DFT results

- Cu$_2$NiRh (Fm-3m, No. 225): WC computed band gap 0.00 eV
- TaVO4 (P21/c), (11-1) surface, ending in O over TaVO2: r2SCAN+U magnetization integrated within the sphere around each topmost V atom 1.47 μ_B
- Cu$_3$LaSe$_3$ (R-3, No. 148): r2SCAN shifted to the HSE06 gap n$_{⊥c}$ (λ = 589 nm) 3.44, refractive index n in the crystallographic c direction at λ = 589 nm 3.76
- Sr3Y(BO3)3 (R-3): DFT-r2SCAN mean vibrational wavenumber of the Sr sublattice 131 1/cm, mean vibrational wavenumber of the Y sublattice 193 1/cm, mean vibrational wavenumber of the B sublattice 900 1/cm, mean vibrational wavenumber of the O sublattice 456 1/cm
- pseudowollastonite (calcium metasilicate) (C2/c, No. 15), vacant O site, 8f site, fractional coordinates 0.15, 0.15, 0.19: r2SCAN with HSE06 band edges (remark: further charges may be stable) PL FWHM (300 K, electron capture, initial charge +1) 0.85 eV
- NaAcC$_2$O$_6$ (Pmc2$_1$, No. 26): DFT-r2SCAN avg. Bader vol. (Na) 8.6 Å3, avg. Bader vol. (Ac) 20.4 Å3, avg. Bader vol. (C) 3.4 Å3, avg. Bader vol. (O) 15.2 Å3
- C$_{10}$H$_8$CuN$_{10}$ (P2$_1$/c, No. 14): DFT-HSE06 maximum absolute local magnetic moment on Cu (atomic-sphere integration) 0.75 μ_B
- MgZn2S3 (Imm2), Li on Zn's site: r2SCAN with HSE06 band edges zero-phonon line (ZPL) for electron capture at q = 0 3.11 eV, E$_{rel}$ (e⁻ capture at q = 0) 0.63 eV, mean energy of the phonons coupled to electron capture by a center of charge 0 30 meV, Huang–Rhys factor (lower bound) for electron capture in the 0 charge state 20.9, classical electron capture barrier for charge state 0 2.43 eV, PL band maximum ħω_max for radiative capture of a CBM electron in charge state 0 2.48 eV
- zinc iodate (P2$_1$, No. 4), temp. 600 K: DFT-r2SCAN lattice thermal conductivity (k$_L$) 1.0 W m⁻¹ K⁻¹, isotopically pure lattice thermal conductivity 1.0 W m⁻¹ K⁻¹, lattice thermal conductivity including grain-boundary scattering (100 nm grains) 0.98 W m⁻¹ K⁻¹, phonon thermal diffusivity 0.41 mm²/s, isochoric volumetric heat capacity 2.58 MJ/(m³ K), heat-capacity-weighted relative anharmonic linewidth (% of phonon frequency) 7.4
- Cs$_3$SiF$_7$ (P4/mbm, No. 127): DFT-r2SCAN phonon contribution to the Helmholtz free energy (T = 50 K) 48 meV per atom, phonon contribution to the Helmholtz free energy (T = 100 K) 42 meV per atom, phonon contribution to the Helmholtz free energy (T = 200 K) 22 meV per atom, phonon contribution to the Helmholtz free energy (T = 298 K) -7 meV per atom, phonon contribution to the Helmholtz free energy (T = 600 K) -136 meV per atom, phonon contribution to the Helmholtz free energy (T = 1000 K) -363 meV per atom
- lanthanum tantalate (Pbca, No. 61): DFT-r2SCAN energy above hull (E$_{hull}$) 19 meV per atom, cohesive energy (E$_{coh}$) 7.38 eV per atom, density 7.67 g/cm^3, ΔH$_f$ (incl. SOC) -3.500 eV per atom, atomisation energy per atom including spin-orbit effects 7.29 eV per atom
- ScGeSe$_3$ (R-3, No. 148): HSE06+D3 computed min. direct gap 1.92 eV, computed SOC-corrected band gap 1.62 eV, density 5.02 g/cm^3, energy relative to competing phases 13 meV per atom